Simulation summary

Ni3Te4 (R-3m), at 20 GPa by PET-OMAD-S (machine-learned potential) → average volume per atom 16.9 Å³ per atom
AgZn4 (#71) by r2SCAN → PDOS(E_F) of silver 4d orbitals per eV per atom of Ag 0.032, PDOS(E_F) of zinc 3d orbitals per eV per atom of Zn 0.006
HfZn2Ga2 (#63) by r2SCAN → elastic stiffness constant C11 196 GPa, elastic stiffness constant C12 66.4 GPa, elastic stiffness constant C13 81.4 GPa, elastic stiffness constant C22 171 GPa, elastic stiffness constant C23 74.6 GPa, elastic stiffness constant C33 184 GPa
HgAl2SiAs4 (#121) by HSE06 → calculated bandgap energy 1.91 eV
YMg8Cu4 (I4/mmm) by r2SCAN → imaginary part of the interband dielectric function at 0.5 eV 146, imaginary part of the interband dielectric function at 0.75 eV 64, imaginary part of the interband dielectric function at 1 eV 34, imaginary part of the interband dielectric function at 1.25 eV 20, imaginary part of the interband dielectric function at 1.5 eV 13, imaginary part of the interband dielectric function at 2 eV 15
ZnBeSe2 (#122), Zn-on-Se antisite, Δμ at the growth limit of lowest defect ΔH_f by r2SCAN with HSE06 band edges → defect formation energy of the -4 charge state for E_F at the valence band edge 16.91 eV
CoNi2Ir (P2/m) by r2SCAN → mean Co Bader volume 10.1 Å^3, mean Ni Bader volume 10.5 Å^3, mean Ir Bader volume 15.8 Å^3
NaTl2CrCl6(10-10) slab (#164), 17.9 Å thick film by PBEsol → magnetic moment per atom 0.30 μB/atom
Sc4Se3S (Cmmm) by r2SCAN → S-site V_zz 0.45 ×10²¹ V/m², EFG asymmetry (S) 0.11, abs(C_Q) for S 0.751 MHz, highest zero-field quadrupole resonance frequency of the S nuclei 0.376 MHz
HfSnSi2O8 (#119) by PBEsol → effective mass of electrons 0.42 m_0
YAG (Y3Al5O12), Al vacancy, 24d site (0.38, 0, 0.25) by r2SCAN with HSE06 band edges → spectral width of the emission at T = 300 K (e⁻ capture, initial q = -2) 0.74 eV
Ag3HfTe4 (P-43m) by r2SCAN+rVV10 → reflectance at 450 nm 33 %, reflectance at 550 nm 22 %, reflectance at 633 nm 18 %, reflectance at 650 nm 17 %
CaYZn4 (#71) by r2SCAN → ħω_p 4.68 eV, root-mean-square Fermi velocity 5.93 ×10⁵ m/s, electrical resistivity times electron MFP 14.4 ×10⁻¹⁶ Ω m², smallest principal plasma frequency 4.19 eV, largest principal value of ω_p 5.06 eV, resistivity × MFP along the best axis 12.3 ×10⁻¹⁶ Ω m²
ZrPd12Al3 (#123) by r2SCAN → PDOS(E_F) of zirconium 4d orbitals per eV per atom of Zr 0.50, PDOS(E_F) of palladium 4d orbitals per eV per atom of Pd 0.59, PDOS(E_F) of aluminum 3p orbitals per eV per atom of Al 0.14
CaPbLu7Al7O24 (#1) by PBE0 → average volume per atom 10.4 Å³ per atom
RbMg4P3 (#166) by HSE06 → calculated direct gap E_g^dir 2.11 eV
Cd2B2O5 (#2), 300 K by r2SCAN → phonon frequency at 50% of cumulative κ_lat (grain size 100 nm) 57 cm⁻¹, phonon frequency at 90% of cumulative κ_lat (grain size 100 nm) 218 cm⁻¹
RaSnO3 (Pm-3m) by HSE06 → calculated bandgap energy 2.17 eV
ZnGa2SiAs4 (#121) by r2SCAN (remark: signs depend on the cell's orientation) → ionic contribution to the Pockels coefficient r63 -0.64 pm/V, ionic contribution to the Pockels coefficient r41 -0.64 pm/V
TaMoO5 (#15) by r2SCAN+U → modulus of elasticity in shear 92.1 GPa, E-modulus 240 GPa, Poisson ratio (ν) 0.31, ρ_calc 6.98 g cm⁻³, bulk modulus under hydrostatic loading 197 GPa, universal anisotropic index 3.7
KLiTe (#129) by r2SCAN+rVV10 → energy above the convex hull 0.0 meV per atom, cohesion energy 2.94 eV per atom, ρ_calc 3.27 g cm⁻³, formation energy with SOC -1.254 eV per atom
Rb2LiBaCl5 (#36) by r2SCAN+rVV10 → E_form -2.49 eV per atom
CaMnRuAs2 (#119) by r2SCAN + SOC → orbital moment μ_L of Ru for b-axis magnetisation 0.001 Bohr magnetons
C6H3N3O9 (#4) by r2SCAN+rVV10 → mean C Bader volume 7.7 Å^3, mean H Bader volume 1.4 Å^3, mean O Bader volume 15.3 Å^3, mean N Bader volume 7.0 Å^3